When C14H11Br2N in P21 is calculated with r²SCAN+rVV10, the valence-band hole effective mass at an angle of 2° to a is 4.7 m0, the effective hole mass parallel to b is 7.8 m0 and the effective hole mass along a direction tilted 2° from the normal to the a–b plane is 25 m0.